DFT results

At the HSE06 hybrid DFT level, O-site H in ZnSnO$_{3}$ glass (mean of the individual site values) (remark: this method failed its lab check; a learned potential made the glass; only 1 of 6 sites gave a value) shows an effective Hubbard correlation energy U of the defect in the 0 charge state of -0.76 eV.